crystal  symmetry  functional  result
Ca4Bi2O (calcium bismuth oxide)  I4/mmm, tetragonal  vdW-DF-C09  unit cell volume (Z = 2) 358.5 Å³; volume per atom 25.61 Å³
ZnCd2Al3Bi3Se3  Cm, monoclinic  DFT-PBEsol  unit-cell volume 694.4 Å³; number of formula units Z 2
Ta-Au compound Ta3Au  Cmmm, orthorhombic  PET-OMat-S (machine-learned potential)  volume of the conventional unit cell (8 atoms) 143.7 Å³; volume per atom 17.96 Å³
MgHfAs (magnesium hafnium arsenide)  Fmmm, orthorhombic  PET-OMat-S (machine-learned potential)  cell volume V 487.4 Å³; number of atoms in the cell 24; volume per atom 20.31 Å³